Computed values

formula, space group, theory, result
tetragonal CuSiBO4, "I-4, tetragonal", "r2SCAN, averaged at 300 K", mean hole effective mass mh* 12.26 mₑ
monoclinic KSbS2, "C2/c, monoclinic", "r2SCAN, averaged at 300 K", mean hole effective mass mh* 1.125 mₑ
trigonal Pb3SnS3I2, "P3m1, trigonal", "r2SCAN+rVV10, averaged at 300 K", mean hole effective mass mh* 0.25 mₑ
tetragonal TlPb2Ta3O10, "P4/mmm, tetragonal", "a calculation of effective masses (r2SCAN on HSE06's structure, without spin-orbit coupling)", mean hole effective mass mh* 0.74 mₑ; electron density-of-states effective mass 0.89 mₑ; electron effective mass in the lightest direction 0.30 mₑ; vertical energy gap from the conduction band edge to the next band up 0.16 eV; hole density-of-states effective mass 1.37 mₑ; mh* along the lightest direction 0.51 mₑ
CaTeO4, Pbcn, "r2SCAN, averaged at 300 K", mean hole effective mass mh* 5.11 mₑ
α-LiGaO2, -, "a calculation of effective masses (r2SCAN on HSE06's structure, without spin-orbit coupling)", mean hole effective mass mh* 1.56 mₑ; electron density-of-states effective mass 0.43 mₑ; electron effective mass in the lightest direction 0.38 mₑ; m*e along the heaviest axis 0.58 mₑ; vertical energy gap from the conduction band edge to the next band up 2.99 eV; hole density-of-states effective mass 11.04 mₑ
monoclinic Sb2(AsO4)(PO4), "P2_1/m, monoclinic", "r2SCAN, averaged at 300 K", mean hole effective mass mh* 1.18 mₑ
rhombohedral ZrSn(BO3)2, "R-3, rhombohedral", "r2SCAN, averaged at 300 K", mean hole effective mass mh* 1.70 mₑ
orthorhombic SnS2, "Pmmn, orthorhombic", "a calculation of effective masses (r2SCAN on HSE06+D3's structure, without spin-orbit coupling)", mean hole effective mass mh* 1.17 mₑ; electron density-of-states effective mass 1.45 mₑ; electron effective mass in the lightest direction 0.75 mₑ; m*e along the heaviest axis 4.19 mₑ; vertical energy gap from the conduction band edge to the next band up 0.00 eV; hole density-of-states effective mass 2.54 mₑ
RaBaS2, R-3m, "r2SCAN, averaged at 300 K", mean hole effective mass mh* 1.01 mₑ
HgCdI4, C2/m, "a calculation of effective masses (r2SCAN on HSE06+D3's structure, without spin-orbit coupling)", mean hole effective mass mh* 1.14 mₑ; electron density-of-states effective mass 0.79 mₑ; electron effective mass in the lightest direction 0.35 mₑ; m*e along the heaviest axis 0.78 mₑ; vertical energy gap from the conduction band edge to the next band up 1.42 eV; hole density-of-states effective mass 2.54 mₑ
monoclinic BiBr, "C2/m, monoclinic", "r2SCAN+rVV10, averaged at 300 K", mean hole effective mass mh* 0.59 mₑ